First-principles data

Task: estimate the r2SCAN+D4 result for tetragonal Nb₅S₂ (I4/mmm).
Answer: shear modulus 33 GPa and Young's modulus 89 GPa

Task: estimate the r2SCAN meta-GGA result for orthorhombic Ca₅MgPd₆ (Immm).
Answer: shear modulus 22.5 GPa, Young's modulus 60.4 GPa, Poisson ratio 0.34, density 5.82 g/cm³, hydrostatic bulk modulus 64.9 GPa and universal anisotropy index 0.45

Q: What does r2SCAN meta-GGA give for monoclinic Ta₂N₃F (P2₁)?
A: The shear modulus is 117 GPa and the Young's modulus is 301 GPa.

Q: What does r2SCAN meta-GGA give for orthorhombic RbFe₂S₃ (Cmcm)?
A: The shear modulus is 11.7 GPa, the Young's modulus is 29.1 GPa, the Poisson ratio is 0.25, the density is 3.35 g/cm³, the hydrostatic bulk modulus is 16.8 GPa and the universal anisotropy index is 1.8.

Task: estimate the r2SCAN meta-GGA result for HfTaMn (Imma).
Answer: shear modulus 63.5 GPa, Young's modulus 164 GPa, Poisson ratio 0.29, density 13.2 g/cm³, hydrostatic bulk modulus 128 GPa and universal anisotropy index 0.61

Q: What does r2SCAN meta-GGA give for rhombohedral YHfP₂ (R3̄m)?
A: The shear modulus is 79.0 GPa, the Young's modulus is 194 GPa, the Poisson ratio is 0.23, the density is 6.82 g/cm³, the hydrostatic bulk modulus is 119 GPa and the universal anisotropy index is 0.73.

Task: estimate the r2SCAN meta-GGA result for YbAu2 (I4/mmm).
Answer: shear modulus 31 GPa and Young's modulus 83 GPa

Q: What does r2SCAN meta-GGA give for inverse perovskite Ti₃InN?
A: The shear modulus is 68 GPa and the Young's modulus is 177 GPa.

Task: estimate the r2SCAN meta-GGA result for MgNi2P (Pnma).
Answer: shear modulus 68.2 GPa, Young's modulus 178 GPa, Poisson ratio 0.30, density 5.71 g/cm³, hydrostatic bulk modulus 147 GPa and universal anisotropy index 0.30

Task: estimate the r2SCAN meta-GGA result for tetragonal CrRu₅Al₄ (P4/mmm).
Answer: shear modulus 125 GPa, Young's modulus 316 GPa, Poisson ratio 0.27, density 8.37 g/cm³, hydrostatic bulk modulus 225 GPa and universal anisotropy index 0.13

Q: What does r2SCAN meta-GGA give for tetragonal Sr₃Ag₂In (P4/mmm)?
A: The shear modulus is 16.4 GPa, the Young's modulus is 41.8 GPa, the Poisson ratio is 0.28, the density is 5.33 g/cm³, the hydrostatic bulk modulus is 31.0 GPa and the universal anisotropy index is 0.18.

Q: What does r2SCAN meta-GGA give for orthorhombic ZrFeSi (Pnma)?
A: The shear modulus is 97 GPa and the Young's modulus is 240 GPa.

Task: estimate the r2SCAN meta-GGA result for Ba2AgAu3Zn4 (P-4m2).
Answer: shear modulus 13.6 GPa, Young's modulus 38.0 GPa, Poisson ratio 0.40, density 9.03 g/cm³, hydrostatic bulk modulus 62.9 GPa and universal anisotropy index 2.4

Task: estimate the r2SCAN+U result for SrCuF4 (I4/mcm).
Answer: shear modulus 27 GPa and Young's modulus 73 GPa

Task: estimate the r2SCAN meta-GGA result for silinaite (NaLiSi₂O₅·2H₂O).
Answer: shear modulus 39.4 GPa, Young's modulus 94.7 GPa, Poisson ratio 0.20, density 2.26 g/cm³, hydrostatic bulk modulus 51.9 GPa and universal anisotropy index 0.46
When it is measured, the density is 2.24 g/cm³ (silinaite).

Task: estimate the r2SCAN meta-GGA result for trigonal Ca₃In₂Ga₄ (P3m1).
Answer: shear modulus 40.1 GPa, Young's modulus 95.2 GPa, Poisson ratio 0.19, density 5.03 g/cm³, hydrostatic bulk modulus 49.7 GPa and universal anisotropy index 0.35